DFT results

| Formula | Space group | Case | Theory | Principal component of the electric field gradient at the gallium nucleus [10²¹ V/m²] | Ga quadrupolar asymmetry parameter η_Q | ⁶⁹Ga quadrupolar coupling constant C_Q [MHz] | Pure quadrupole resonance frequency of ⁶⁹Ga [MHz] |
|---|---|---|---|---|---|---|---|
| GaCdHgNaPo4 | I-4, No. 82 | element: Ga | r2SCAN | 0.91 | 0.00 | 3.77 | 1.89 |